When Cu2F5Pd (C2/m, no. 12) is calculated with DFT-PBEsol, the conventional cell volume (16 atoms) is 227.1 Å³ and the volume per atom is 14.19 Å³.

We ran r²SCAN+rVV10 on AgCsSn3 (I4mm, no. 107) and found that its cell volume V is 300.4 Å³, its number of formula units Z is 2 and its volume per atom is 30.04 Å³.